Compound & Symmetry & System & Functional & Remark & Result \\
\hline
amorphous HfSiO4 & - & Ba on Hf's site, mean over sites & DFT-HSE06 & this method failed its lab check; a learned potential made the glass & transition level above valence band (0/-1) 2.23 eV; transition level below conduction band (0/-1) 3.71 eV; transition level above valence band (-1/-2) 1.56 eV; transition level below conduction band (-1/-2) 4.38 eV; transition level above valence band (0/-2) 1.89 eV; transition level below conduction band (0/-2) 4.05 eV \\
BaGeTeO$_6$ & P312, #149 & Cr-for-Te substitution & r2SCAN with HSE06 band edges & - & transition level above valence band (-1/-2) 3.90 eV; transition level below conduction band (-1/-2) 1.12 eV; transition level above valence band (-2/-4) 4.79 eV; transition level below conduction band (-2/-4) 0.23 eV \\